DFT results

Within DFT (r2SCAN), Ba2 Ge2 O8 Ti1 (space group P4bm, No. 100) is found to have an incompressibility of 78 GPa. Cd1 O8 Sc4 Zn1 (space group F4̄3m, No. 216) was studied in PET-OMAD-S (machine-learned potential), where its incompressibility equals 152 GPa. Within DFT (r2SCAN), Al3 Mn1 Y2 (space group R3̄m, No. 166) is found to have an incompressibility of 79 GPa. Ba1 La4 Se5 (space group C2/m, No. 12) was studied in r2SCAN+rVV10, where its incompressibility equals 67 GPa. Within DFT (r2SCAN), Cd4 S1 Se1 Te2 (space group I4̄2m, No. 121) is found to have an incompressibility of 47 GPa. Within DFT (r2SCAN), Fe3Se8 (space group R-3) is found to have an incompressibility of 50 GPa. Within r2SCAN+rVV10, C₁₄H₁₄MnN₁₀ (space group P2₁/c, No. 14) is found to have an incompressibility of 19 GPa. Ba2 F10 Mg3 (space group C2/m, No. 12) was studied in DFT (r2SCAN), where its incompressibility equals 77 GPa.